Calculated properties

r²SCAN+rVV10 shifted to the HSE06 gap predicts that Na2SrP2S6·8H2O (space group #15) has a n(0) of 1.85, an electronic contribution to the dielectric constant of 3.42, a n at 589 nm of 1.89, a double refraction at long wavelengths of 0.050, a birefringence at 589 nm of 0.052 and an Abbe no. of 26.
r²SCAN+rVV10 shifted to the HSE06 gap gives ordered WSe1.5S0.5 (space group #187) a n(0) of 3.45, an electronic contribution to the dielectric constant of 11.9, a n at 589 nm of 4.28, a double refraction at long wavelengths of 0.690, a birefringence at 589 nm of 1.500 and a threshold energy for direct absorption of 1 per micrometer of 1.86 eV.